Simulation summary

r2SCAN+U gives La3MoO6(21-34) surface in R-3 (outermost layer LaO, subsurface LaO and O) a surface energy σ of 1.0 J m-2.

r2SCAN gives AlPO4 in P63mc a Kurtz–Perry effective second-harmonic generation coefficient d_KP of 0.13 pm/V, a d_max for E(2ω) ∥ E(ω) of 0.22 pm/V and a Miller δ of 0.152 pm/V.

r2SCAN+U+rVV10 gives Cs2TlMoCl6 in Fm-3m a Cs-site V_zz of 0.00 ×10²¹ V/m², a Tl-site V_zz of -0.023 ×10²¹ V/m², an asymmetry parameter η of the Tl EFG tensor of 0.00, a Mo-site V_zz of 0.022 ×10²¹ V/m², an asymmetry parameter η of the Mo EFG tensor of 0.00 and an abs(C_Q) for Mo of 0.012 MHz.

r2SCAN+U gives V5W(PO4)6 in P1 a VB1–VB2 splitting in the spin channel of the VBM of 0.01 eV and an energy separation between the spin-up and spin-down valence-band maxima of 0.43 eV.

r2SCAN+rVV10 gives Tl4SBrF in P21/m a nearest-neighbour Tl–F distance of 2.44 Å, a nearest-neighbour Tl–S distance of 2.79 Å and a nearest-neighbour Tl–Br distance of 3.16 Å.

r2SCAN+rVV10 gives SrBiAlS4 in P2_1/m a bandgap pressure coefficient α_P of -3.3 meV/GPa, a theoretical band-gap deformation potential dE_g/d ln V of 0.11 eV, a theoretical rate of change of the minimum vertical gap with the natural logarithm of volume of 1.54 eV and an incompressibility K of 33.5 GPa.

r2SCAN gives Sc6RhN4 in I4/mmm a shear modulus μ of 105 GPa and a Young's modulus of 261 GPa.

r2SCAN gives ZrGe in Pnma a bulk modulus K of 132 GPa.